{"formula": "La2Ni4ZnSb3", "sg": "P-4m2", "xc": "r²SCAN", "La-5d N(EF) per eV per La atom": 0.71, "La-4f N(EF) per eV per La atom": 0.091, "Ni-3d N(EF) per eV per Ni atom": 0.47, "Zn-3d N(EF) per eV per Zn atom": 0.010, "Sb-5s N(EF) per eV per Sb atom": 0.018, "Sb-5p N(EF) per eV per Sb atom": 0.26}
{"formula": "monoclinic Na2USe3", "sg": "C2/m, No. 12", "xc": "r2SCAN+rVV10", "U-6d N(EF) per eV per U atom": 0.053, "U-5f N(EF) per eV per U atom": 0.83, "Se-4p N(EF) per eV per Se atom": 0.042}
{"formula": "monoclinic RuRh5B4", "sg": "C2/m, No. 12", "xc": "r²SCAN", "Ru-4d N(EF) per eV per Ru atom": 0.83, "Rh-4d N(EF) per eV per Rh atom": 0.84, "B-2p N(EF) per eV per B atom": 0.092}
{"formula": "orthorhombic Zr5Al", "sg": "Cmmm, No. 65", "xc": "r²SCAN", "Zr-4d N(EF) per eV per Zr atom": 1.18, "Al-3p N(EF) per eV per Al atom": 0.26}
{"formula": "orthorhombic Ca2IrZn2", "sg": "Immm, No. 71", "xc": "r²SCAN", "Ca-3d N(EF) per eV per Ca atom": 0.36, "Ir-5d N(EF) per eV per Ir atom": 0.35, "Zn-3d N(EF) per eV per Zn atom": 0.012}
{"formula": "monoclinic Pd3Au2Zn4", "sg": "C2/m, No. 12", "xc": "r²SCAN", "Pd-4d N(EF) per eV per Pd atom": 0.19, "Au-5d N(EF) per eV per Au atom": 0.057, "Zn-3d N(EF) per eV per Zn atom": 0.007}
{"formula": "tetragonal TiNi14Sn", "sg": "P4/mmm, No. 123", "xc": "r²SCAN", "Ti-3d N(EF) per eV per Ti atom": 0.46, "Ni-3d N(EF) per eV per Ni atom": 1.15, "Sn-5s N(EF) per eV per Sn atom": 0.028, "Sn-5p N(EF) per eV per Sn atom": 0.30}
{"formula": "monoclinic Mn2AgAu8", "sg": "C2/m, No. 12", "xc": "r²SCAN", "Mn-3d N(EF) per eV per Mn atom": 0.31, "Ag-4d N(EF) per eV per Ag atom": 0.052, "Au-5d N(EF) per eV per Au atom": 0.076}
{"formula": "orthorhombic Ca2In6Ga", "sg": "Cmmm, No. 65", "xc": "r²SCAN", "Ca-3d N(EF) per eV per Ca atom": 0.39, "In-5s N(EF) per eV per In atom": 0.10, "In-5p N(EF) per eV per In atom": 0.34, "Ga-4s N(EF) per eV per Ga atom": 0.063, "Ga-4p N(EF) per eV per Ga atom": 0.35}
{"formula": "cubic V6WCo", "sg": "Pm-3, No. 200", "xc": "r²SCAN", "V-3d N(EF) per eV per V atom": 1.08, "W-5d N(EF) per eV per W atom": 0.70, "Co-3d N(EF) per eV per Co atom": 0.77}
{"formula": "Hg4CdSe5", "sg": "P3m1", "xc": "r2SCAN+rVV10", "Hg-5d N(EF) per eV per Hg atom": 0.002, "Cd-4d N(EF) per eV per Cd atom": 0.00, "Se-4p N(EF) per eV per Se atom": 0.008}
{"formula": "D022 VPd3", "sg": "I4/mmm, No. 139", "xc": "r²SCAN", "V-3d N(EF) per eV per V atom": 1.38, "Pd-4d N(EF) per eV per Pd atom": 0.39}
{"formula": "triclinic NiCu2Zn9", "sg": "P-1, No. 2", "xc": "r²SCAN", "Ni-3d N(EF) per eV per Ni atom": 0.38, "Cu-3d N(EF) per eV per Cu atom": 0.055, "Zn-3d N(EF) per eV per Zn atom": 0.006}
{"formula": "monoclinic LaTaSe3", "sg": "C2/m, No. 12", "xc": "r²SCAN", "La-5d N(EF) per eV per La atom": 0.22, "La-4f N(EF) per eV per La atom": 0.044, "Ta-5d N(EF) per eV per Ta atom": 1.05, "Se-4p N(EF) per eV per Se atom": 0.10}
{"formula": "monoclinic IrSn3Ge", "sg": "C2/m, No. 12", "xc": "r²SCAN", "Ir-5d N(EF) per eV per Ir atom": 0.21, "Sn-5s N(EF) per eV per Sn atom": 0.061, "Sn-5p N(EF) per eV per Sn atom": 0.19, "Ge-4s N(EF) per eV per Ge atom": 0.067, "Ge-4p N(EF) per eV per Ge atom": 0.23}
{"formula": "Ca6CuIn3", "sg": "P21/m", "xc": "r²SCAN", "Ca-3d N(EF) per eV per Ca atom": 0.35, "Cu-3d N(EF) per eV per Cu atom": 0.058, "In-5s N(EF) per eV per In atom": 0.018, "In-5p N(EF) per eV per In atom": 0.26}